{"formula": "orthorhombic LaY7Sc2 intermetallic", "sg": "No. 71", "xc": "r2SCAN meta-GGA", "modulus of rigidity [GPa]": 24.5, "Young's modulus (Y) [GPa]": 60.4, "Poisson's ratio ν": 0.23, "ρ [g/cm3]": 4.38, "bulk modulus B [GPa]": 37.6, "universal anisotropy index (5G_V/G_R + K_V/K_R − 6)": 0.22}
{"formula": "cubic ordered Mg0.25Cd0.75Se", "sg": "No. 215", "xc": "r2SCAN meta-GGA", "modulus of rigidity [GPa]": 16, "Young's modulus (Y) [GPa]": 43}
{"formula": "cubic CaYRhPd intermetallic", "sg": "No. 216", "xc": "r2SCAN meta-GGA", "modulus of rigidity [GPa]": 26.2, "Young's modulus (Y) [GPa]": 71.5, "Poisson's ratio ν": 0.36, "ρ [g/cm3]": 6.87, "bulk modulus B [GPa]": 87.8, "universal anisotropy index (5G_V/G_R + K_V/K_R − 6)": 0.24}
{"formula": "tetragonal MnRhSn4 intermetallic", "sg": "No. 97", "xc": "r2SCAN meta-GGA", "modulus of rigidity [GPa]": 50.3, "Young's modulus (Y) [GPa]": 126, "Poisson's ratio ν": 0.26, "ρ [g/cm3]": 8.68, "bulk modulus B [GPa]": 85.9, "universal anisotropy index (5G_V/G_R + K_V/K_R − 6)": 0.19}